Formula & Symmetry & Method & Result \\
\hline
Ba4N2HBr & R-3m & r²SCAN & volume of the conventional unit cell (hexagonal axes, Z = 3) 639.6 Å³; volume per atom 26.65 Å³ \\
LuMnSi & Pnma & r²SCAN & volume of the conventional unit cell 214.2 Å³; number of formula units Z 4 \\
TaNbWSi₆ & P2 & AM05 & volume of the conventional unit cell (9 atoms) 125.1 Å³ \\
SrTiGe₂O₇ & C2 & r²SCAN & volume of the conventional unit cell (Z = 2) 281.8 Å³; volume per atom 12.81 Å³ \\